Calculated properties

| Crystal | Space group | Functional | Result |
|---|---|---|---|
| InHfRh2 | I4/mmm | r²SCAN | unit cell volume (Z = 2) 133.0 Å³ |
| ZrHfCl6 | P-31m | r²SCAN+D4 | unit cell volume 215.2 Å³; number of formula units Z 1; volume per atom 26.90 Å³ |
| WTi4C4 | I4/m | r²SCAN | unit cell volume 200.7 Å³; number of atoms in the cell 18 |
| NiAl4Ge | P4/mmm | TM | unit cell volume 98.42 Å³; number of formula units Z 1; volume per atom 16.40 Å³ |
| Ga5Nd3SiO14 | P3 | r²SCAN | unit cell volume (Z = 1) 285.0 Å³ |
| Pt5Rh | P4/mmm | r²SCAN | unit cell volume 90.48 Å³; number of formula units Z 1 |
| Ga2AgIr4Fe | P4/mmm | PBEsol | unit cell volume 112.2 Å³; number of atoms in the cell 8; volume per atom 14.02 Å³ |
| Ga2CuAgSe4 | I-4 | r²SCAN | unit cell volume 372.8 Å³; number of atoms in the cell 16 |
| BaLaCuO5B | P4bm | r²SCAN | unit cell volume (Z = 2) 233.5 Å³; volume per atom 12.97 Å³ |
| rock-salt LiCl | Fm-3m | PBE+D3 | unit cell volume 133.3 Å³; number of formula units Z 4 |
| AlGeAsO6 | Pc | r²SCAN+rVV10 | unit cell volume (36 atoms) 319.3 Å³ |
| Mg10GeBi | C2 | LDA | unit cell volume (Z = 2) 518.9 Å³ |
| GaMn4Sr7Sb4O24 | P1 | HSE06 | unit cell volume 507.6 Å³; number of atoms in the cell 40 |
| AgYSi | Pnma | PET-MAD-S 1.6 (machine-learned potential) | unit cell volume 240.2 Å³; number of formula units Z 4 |
| MgBa4 | C2/m | r²SCAN | unit cell volume (Z = 4) 1162 Å³; volume per atom 58.10 Å³ |
| RhTe2 | Pnnm | PET-OMat-S (machine-learned potential) | unit cell volume (6 atoms) 146.6 Å³ |
| CaCo2O4 | P2/m | r²SCAN | unit cell volume 74.06 Å³; number of atoms in the cell 7; volume per atom 10.58 Å³ |
| MnHf3P4 | P3m1 | HSE06 | unit cell volume (8 atoms) 130.5 Å³ |
| Ga6N5As | P31m | r²SCAN | unit cell volume 154.3 Å³; number of formula units Z 1; volume per atom 12.86 Å³ |
| TaVC2 | P4/mmm | PBEsol | unit cell volume 40.10 Å³; number of formula units Z 1 |
| AuZn2F5 | Cmcm | r²SCAN0 | unit cell volume (Z = 4) 412.2 Å³ |
| InS | I4/mcm | PBE | unit cell volume 420.7 Å³; number of formula units Z 8; volume per atom 26.30 Å³ |
| Al6P2NAs3 | P31m | GFN1-xTB (tight binding) | unit cell volume 235.3 Å³; number of formula units Z 1 |
| LuNaCs2Cl6 double perovskite | - | r²SCAN0 | unit cell volume (40 atoms) 1212 Å³; volume per atom 30.29 Å³ |
| BN | P-6m2 | rVV10 | unit cell volume 36.34 Å³; number of formula units Z 2; volume per atom 9.085 Å³ |
| Sr2PtCuAs2 | P-6m2 | r²SCAN | unit cell volume (6 atoms) 138.6 Å³ |
| In3Mg | Fmmm | r²SCAN+rVV10+SOC | unit cell volume (16 atoms) 381.7 Å³ |
| Cu2TiGa | Fm-3m | r²SCAN | unit cell volume 211.8 Å³; number of atoms in the cell 16 |
| Li4CaCdSi2 | R-3m | PBE | unit cell volume (hexagonal axes) 415.2 Å³; number of atoms in the cell 24 |
| rock-salt YSb | Fm-3m | PBE+D3 | unit cell volume 229.8 Å³; number of atoms in the cell 8 |
| AlGaLuSi2 | P3m1 | r²SCAN | unit cell volume 96.60 Å³; number of formula units Z 1; volume per atom 19.32 Å³ |
| 3C-AlN | - | r²SCAN | unit cell volume 83.84 Å³; number of formula units Z 4 |